the study of a defect in HSE06 (on r2SCAN's structures) predicts that a Mg-on-Si antisite in forsterite (Mg2SiO4) [Pnma] has a defect's donor level by HSE06, below the conduction-band bottom of 5.99 eV, a defect's acceptor level by HSE06, above the valence-band top of 1.51 eV and a defect's deepest level by HSE06, from the nearer band edge of 2.53 eV.
r2SCAN predicts that RuCeH5 [Immm] has a plasma frequency of 1.53 eV, a rms Fermi velocity of 1.19 ×10⁵ m/s, a resistivity times mean free path of 53.1 ×10⁻¹⁶ Ω m², a lowest plasma frequency of 0.19 eV, a highest plasma frequency of 2.57 eV and a resistivity times mean free path along best axis of 23.0 ×10⁻¹⁶ Ω m².
HSE06 gives Mo2O3 [Pbcn] a computed band gap of 0.42 eV.
r2SCAN + SOC gives holes in Zr3Sc4O12 [P1] (remark: The holes are so heavy that they may hop rather than move in bands, which the calculation assumes) a Seebeck coefficient at 900 K (doping 1e+18 per cm³) of 816 μV/K, a Seebeck coefficient at 900 K (doping 1e+19 per cm³) of 617 μV/K, a Seebeck coefficient at 900 K (doping 1e+20 per cm³) of 419 μV/K and a Seebeck coefficient at 900 K (doping 1e+21 per cm³) of 221 μV/K.
PBEsol+SOC predicts that Mn3As [Pm-3n] has a net magnetic moment of 0.84 μB per atom.
r2SCAN predicts that an Al3Hf2(010) slab [Fdd2] (Al-terminated, with Hf beneath) has a work function of 4.41 eV.
r2SCAN+rVV10 predicts that InBa2AsS5 [Cmc21] has a hole mass (along a) of 0.52 m_e, a hole mass (along c) of 0.89 m_e and a hole mass (along b) of 35 m_e.
r2SCAN+rVV10 gives EuCeTe6 [Amm2] a states at Fermi level with spin-orbit coupling of 0.85 per eV per atom.
r2SCAN shifted to the HSE06 gap predicts that PtMnBaO6 [P312] has a refractive index at long wavelengths of 2.80, an electronic permittivity of 7.81, a birefringence at long wavelengths of 0.558, a birefringence at 589 nm of 0.986 and an onset of direct absorption at 1 per μm of 1.56 eV.
r2SCAN+rVV10 gives C8H10ClN3O2 [P-1] an electron mass (along a) of 1.9 m_e and an electron mass (at 10° from [1−1−1]) of 48 m_e.
HSE06 predicts that KCa3C4O12 [R32] has a computed band gap of 0.00 eV.
r2SCAN predicts that AgIn5 [Cmmm] has a states at the Fermi level per eV per atom of its element (Ag 4d) of 0.047, a states at the Fermi level per eV per atom of its element (In 5s) of 0.14 and a states at the Fermi level per eV per atom of its element (In 5p) of 0.31.